Calculated properties

Within SevenNet-0+D3(BJ) (machine-learned potential), Cs3Cl2Br (P-3m1, No. 164) is found to have a unit cell volume of 261.1 Å³, a number of formula units Z of 1 and a volume per atom of 43.51 Å³.